Simulation summary

formula & space group & method & remark & formation energy referenced to the Fm$\bar{3}$m phases of AuGa$_2$ and AuAl$_2$ [meV atom⁻¹] \\
\hline
cubic AuAlGa intermetallic & F$\bar{4}$3m & r2SCAN+D3(BJ) & doubtful: it includes the strain energy of another functional's geometry & -0.132 \\